Simulation summary

[r2SCAN+U] Ni₂CoMn₃(PO₄)₆ (space group P1, no. 1): mean Bader basin volume (Ni) = 10.2 Å³, mean Bader basin volume (Co) = 7.5 Å³, mean Bader basin volume (Mn) = 6.9 Å³, mean Bader basin volume (P) = 2.8 Å³, mean Bader basin volume (O) = 14.5 Å³
[DFT (r2SCAN)] K₂Br₃F₆ (space group C2/c, no. 15): mean Bader basin volume (K) = 20.0 Å³, mean Bader basin volume (Br) = 29.4 Å³, mean Bader basin volume (F) = 17.3 Å³
[r2SCAN+rVV10] Cs2Ni3Se4 (space group Fmmm): mean Bader basin volume (Cs) = 35.6 Å³, mean Bader basin volume (Ni) = 14.8 Å³, mean Bader basin volume (Se) = 29.6 Å³
[DFT (r2SCAN)] La6FeGe2 (space group P-62m): mean Bader basin volume (La) = 27.1 Å³, mean Bader basin volume (Fe) = 27.6 Å³, mean Bader basin volume (Ge) = 34.5 Å³
[DFT (r2SCAN)] LaZn11Ga (space group C2/m): mean Bader basin volume (La) = 21.9 Å³, mean Bader basin volume (Zn) = 15.3 Å³, mean Bader basin volume (Ga) = 16.9 Å³
[r2SCAN+rVV10] C₆H₁₀N₄O₄ (space group P-1, no. 2): mean Bader basin volume (C) = 6.9 Å³, mean Bader basin volume (H) = 4.5 Å³, mean Bader basin volume (O) = 16.0 Å³, mean Bader basin volume (N) = 13.1 Å³
[DFT (r2SCAN)] Ba₃MgRe₂N₆ (space group P-3m1, no. 164): mean Bader basin volume (Ba) = 25.7 Å³, mean Bader basin volume (Mg) = 5.3 Å³, mean Bader basin volume (Re) = 22.7 Å³, mean Bader basin volume (N) = 17.2 Å³
[DFT (r2SCAN)] BaLaCu₂Ge₂ (space group P-3m1, no. 164): mean Bader basin volume (Ba) = 28.2 Å³, mean Bader basin volume (La) = 22.6 Å³, mean Bader basin volume (Cu) = 19.2 Å³, mean Bader basin volume (Ge) = 27.6 Å³
[r2SCAN+rVV10] Y2PTe (space group R3m): mean Bader basin volume (Y) = 16.3 Å³, mean Bader basin volume (P) = 31.4 Å³, mean Bader basin volume (Te) = 39.1 Å³
[r2SCAN+U] SrFeF₅ (space group Immm, no. 71): mean Bader basin volume (Sr) = 17.7 Å³, mean Bader basin volume (Fe) = 7.2 Å³, mean Bader basin volume (F) = 17.1 Å³
[DFT (r2SCAN)] PrEr₃S₆ (space group P2₁/m, no. 11): mean Bader basin volume (Pr) = 19.3 Å³, mean Bader basin volume (Er) = 14.9 Å³, mean Bader basin volume (S) = 28.2 Å³
[DFT (r2SCAN)] Ca₂MgN (space group R-3m, no. 166): mean Bader basin volume (Ca) = 15.5 Å³, mean Bader basin volume (Mg) = 44.3 Å³, mean Bader basin volume (N) = 20.5 Å³
[r2SCAN+rVV10] Rb₃NaU₂Se₆ (space group C2/m, no. 12): mean Bader basin volume (Rb) = 28.6 Å³, mean Bader basin volume (Na) = 9.9 Å³, mean Bader basin volume (U) = 21.2 Å³, mean Bader basin volume (Se) = 39.1 Å³
[DFT (r2SCAN)] ScZrNi₁₀ (space group Pmmm, no. 47): mean Bader basin volume (Sc) = 10.7 Å³, mean Bader basin volume (Zr) = 13.5 Å³, mean Bader basin volume (Ni) = 12.6 Å³
[DFT (r2SCAN)] Hf₃Ni₇P₄ (space group C2/m, no. 12): mean Bader basin volume (Hf) = 12.3 Å³, mean Bader basin volume (Ni) = 11.2 Å³, mean Bader basin volume (P) = 15.1 Å³
[r2SCAN+U] cobalt pyroarsenate (Co₂As₂O₇) (space group P1, no. 1): mean Bader basin volume (Co) = 10.0 Å³, mean Bader basin volume (As) = 7.2 Å³, mean Bader basin volume (O) = 13.7 Å³